Calculated properties

At the GGA-PBEsol level, Pb₄HgSe₅ (I4/mmm, No. 139) shows a volume of the conventional unit cell (Z = 2) of 548.4 Å³.
At the HSE06 hybrid DFT level, Ti₂Mo₅ (I4/mmm, No. 139) shows a conventional cell volume of 216.4 Å³, a number of atoms in the cell of 14 and a volume per atom of 15.45 Å³.
At the WC level, CsK₂F₃ (P-3m1, No. 164) shows a unit cell volume (Z = 1) of 126.6 Å³.
At the HSE06 hybrid DFT level, Ba₃Hf₂O₇ (I4/mmm, No. 139) shows a volume of the unit cell (24 atoms) of 379.0 Å³.
According to r²SCAN+rVV10, Ag₂MgSiS₄ (I-42m, No. 121) has a unit cell volume of 342.4 Å³, a number of formula units Z of 2 and a volume per atom of 21.40 Å³.
According to GGA-PBE, Cd₃Hg₃SSe₅ (P3m1, No. 156) has a volume of the conventional unit cell of 355.2 Å³ and a number of atoms in the cell of 12.
At the Stillinger-Weber (force field) level, Zn5CdS2Se4 (P1) shows a volume of the unit cell of 271.6 Å³ and a number of atoms in the cell of 12.
According to r2SCAN meta-GGA, Lu16Ti15SbO56 (R-3m) has a conventional cell volume (hexagonal axes, 528 atoms) of 6051 Å³ and a volume per atom of 11.46 Å³.
At the rSCAN level, B₂SbAs (R3m, No. 160) shows a unit cell volume (hexagonal axes) of 382.1 Å³ and a number of atoms in the cell of 24.
At the OFR2 level, LaAl₃S₆ (R3, No. 146) shows a unit cell volume (hexagonal axes) of 574.8 Å³, a number of atoms in the cell of 30 and a volume per atom of 19.16 Å³.
According to GGA-PBEsol, Co2Cu4AgAl (Pmm2) has a unit cell volume (8 atoms) of 96.65 Å³.
According to PBEsol+D3(BJ), AlOCl (Pmmn, No. 59) has a volume of the unit cell (6 atoms) of 85.24 Å³ and a volume per atom of 14.21 Å³.